Calculated properties

When Ta2Ir3B5 in Imm2 is calculated with DFT-r2SCAN, the formation energy is -0.53 eV/atom. When RuPdGa2 in P4/mmm is calculated with DFT-r2SCAN, the volume is 13.9 Å³/atom. We ran DFT-r2SCAN on Ra4AcIr3O12 in C2/m, monoclinic and found that its energy above hull is 0.0 meV/atom, its cohesive energy is 5.36 eV/atom, its density is 9.72 g/cm³ and its formation energy with spin-orbit coupling is -2.132 eV/atom. We ran DFT-r2SCAN on Y3Se2S in Immm, orthorhombic and found that its field gradient Vzz (Se) is -2.20 ×10²¹ V/m², its field gradient's asymmetry (Se) is 0.80, its field gradient Vzz (S) is 1.66 ×10²¹ V/m², its field gradient's asymmetry (S) is 0.30, its quadrupole coupling size (S) is 2.78 MHz and its highest NQR line (S) is 1.41 MHz. When CaLa2YBi4 in P2/m, monoclinic is calculated with r2SCAN+rVV10, the plasma frequency is 2.54 eV, the rms Fermi velocity is 4.28 ×10⁵ m/s, the resistivity times mean free path is 35.3 ×10⁻¹⁶ Ω m², the lowest plasma frequency is 2.39 eV, the highest plasma frequency is 2.65 eV and the resistivity times mean free path along best axis is 32.3 ×10⁻¹⁶ Ω m². We ran DFT-r2SCAN on Ta3Cu3N in Fd-3m, cubic and found that its interband ε2 (0.5 eV) is 72, its interband ε2 (0.75 eV) is 77, its interband ε2 (1 eV) is 44, its interband ε2 (1.25 eV) is 31, its interband ε2 (1.5 eV) is 20 and its interband ε2 (2 eV) is 18. When YGa4N5 in I4/m, tetragonal is calculated with PET-OMAD-S+D3(BJ) (machine-learned potential), the shear modulus (Hill average) is 107.5 GPa, the Young's modulus (Hill average) is 271.0 GPa, the elastic constant C11 is 386.6 GPa, the elastic constant C12 is 135.0 GPa, the elastic constant C13 is 106.2 GPa and the elastic constant C33 is 264.4 GPa. We ran r2SCAN with spin–orbit coupling on electrons in MgZn2O3 in Cc, monoclinic and found that its highest power factor over relaxation time (300 K) is 2.1 ×10¹⁰ W/(m K² s), its highest power factor over relaxation time (600 K) is 5.9 ×10¹⁰ W/(m K² s) and its highest power factor over relaxation time (900 K) is 11 ×10¹⁰ W/(m K² s). We ran DFT-r2SCAN on Sc2Cr2C3 in C2/m, monoclinic (remark: the magnetic order is undecided) and found that its largest atomic moment is 0.41 μB, its magnetisation is 0.00 T, its size of the spin polarisation at Fermi level is 0.00 % and its lead of parallel spins over the best other order is 0.0 meV per magnetic atom. When NiCrSe4 in P2/m, monoclinic is calculated with r2SCAN+rVV10, the exfoliation energy is 27.2 meV/Å², the exfoliation energy is 99 meV/atom, the exfoliation energy without relaxing the layer is 37.2 meV/Å², the layer states at Fermi level is 0.28 per eV per atom and the layer work function is 5.76 eV. When NdEr3S6 in P2_1/m, monoclinic (T/K = 300) is calculated with DFT-r2SCAN, the frequency below which heat is carried in 100 nm grains (50%) is 58 cm-1 and the frequency below which heat is carried in 100 nm grains (90%) is 114 cm-1. We ran DFT-r2SCAN on Nb2Fe3Si in P63/mmc and found that its log moment slope with log volume is 1.94 and its hydrostatic bulk modulus is 179 GPa. We ran r2SCAN+rVV10 on KAgSc2Br8 in P2/m and found that its hole mass (at 6° from [101]) is 0.64 m_e, its hole mass (along b) is 3.4 m_e and its hole mass (at 2° from [10−1]) is 16 m_e. We ran rVV10 on orthopyroxene-type MnGeO3 (remark: in its own antiferromagnetic order) and found that its magnetic moment is 0.00 μB/atom. When SrZnAsF in P4/nmm (at 300 K) is calculated with DFT-r2SCAN, the lattice thermal conductivity within one 100 nm grain (a) is 3.7 W/(m K), the lattice thermal conductivity within one 100 nm grain (b) is 3.7 W/(m K) and the lattice thermal conductivity within one 100 nm grain (c) is 1.8 W/(m K). We ran r2SCAN+rVV10 on C8H17BrN2 in P2_1, monoclinic and found that its volume is 8.3 Å³/atom. We ran r2SCAN+rVV10 on the W(110)/MgTiO3(0001) interface (remark: this method failed a lab check: a work of adhesion's change between two substrates) and found that its work of separation is 1.53 J/m², its work of adhesion (at most twice the metal's surface energy) is 1.53 J/m² and its contact angle is 128 degrees. When Li4RhZrO6 in C2, monoclinic is calculated with DFT-r2SCAN, the calculated least direct gap is 0.34 eV. When a neutral Se_{i} center in ordered Zr0.5Ti0.5SiSe in P4mm, tetragonal (relative to the pure elements, supercell of 48 atoms) is calculated with MACE-MPA-0 (machine-learned potential) (remark: doubtful: it relaxed to a cell whose proportions differ from the given one's by over 8%), the formation energy is 2.77 eV. We ran r2SCAN+rVV10 on SiO2(100) (P4_12_12) on cubic Fe(110) (remark: this method missed its lab check) and found that its static permittivity of the film along the normal is 4.11. We ran DFT-r2SCAN on RbAu4In2 in I4/mcm, tetragonal and found that its states at the Fermi level is 0.28 per eV per atom. We ran DFT-r2SCAN on the (001) face of ruarsite (RuAsS) (terminated by As over S) and found that its tensile surface stress averaged over directions is -0.9 N/m. We ran rVV10 on VZrPtS6 in P3m1, trigonal (constrained to the HfZrPtS6 lattice) and found that its lowest optical phonon at the zone centre (negative if imaginary) is -166.6 cm⁻¹. When Pd8AuAs2 in C2/m, monoclinic is calculated with DFT-r2SCAN, the colour CIELAB (L*) is 79, the colour CIELAB (a*) is 0.00, the colour CIELAB (b*) is 3 and the colour CIELAB (C*) is 3.